Formula, Space group, System, Functional, Median phonon mean free path for heat conduction [nm], Median group velocity vg of the heat carriers [km s⁻¹], Median relaxation time of heat-carrying phonons [ps]
CaAl2Te4, P4/nbm, T/K = 300, r2SCAN+rVV10, 17, 1.9, 8.6
Sr2Si5N8, Pmn21, T/K = 600, r²SCAN, 1.7, 2.6, 0.71
ordered LiNbSe0.5S1.5, P3m1, T/K = 600, r²SCAN, 11, 3.0, 4.4
stillwellite-type LaSiBO5, P31, T/K = 300, r²SCAN, 34, 3.3, 8.8
β-Li3BN2, -, T/K = 300, r²SCAN, 9.1, 4.8, 1.8
Sr3PbNiO6, R-3c, T/K = 600, r2SCAN+U, 15, 2.8, 4.6
ZnTa2O6, P321, T/K = 600, r²SCAN, 19, 2.9, 6.6
inverse Heusler Fe2CoGe, -, T/K = 600, r²SCAN, 6.5, 2.7, 2.2
Cu2MgSiS4, Pmn21, T/K = 300, r²SCAN, 130, 2.7, 42
NdEr3S6, P21/m, at 300 K, r²SCAN, 39, 2.2, 18
BaSnSi2O6, Cmcm, T/K = 600, r²SCAN, 7.8, 2.7, 2.9
Ca7SnN6, Ibam, T/K = 600, r²SCAN, 8.6, 3.4, 2.2
Sr3CaMn2O5S2, I-4m2, T/K = 300, r²SCAN, 20, 3.1, 6.6
LiBiPd2O4, P4/nmm, T/K = 600, r²SCAN, 42, 1.8, 20
spiroffite (Mn2Te3O8), -, T/K = 300, r2SCAN+U, 20, 1.9, 9.4
CuAlTeS, Cc, at 600 K, r²SCAN, 90, 2.5, 31
TbBi2O4Cl, P4/mmm, at 300 K, r²SCAN, 28, 2.2, 14
La2Ta2O7F2, C2/m, T/K = 600, r²SCAN, 9.9, 2.6, 3.0
Cs2Zn3O4, Ibam, at 300 K, r²SCAN, 6.9, 2.0, 3.4
Mg2RhIrO8, Cmmm, T/K = 300, r²SCAN, 53, 3.5, 13
Rb2Sn(IO3)6, R-3, T/K = 600, r²SCAN, 6.6, 1.9, 3.1
Ba2Bi2O2Te3, C2/m, T/K = 300, r2SCAN+rVV10, 11, 1.4, 9.2
Na2S2O7, P-1, T/K = 300, r²SCAN, 3.6, 2.3, 1.7
GdCu2O4, C2/c, T/K = 600, r²SCAN, 40, 2.9, 11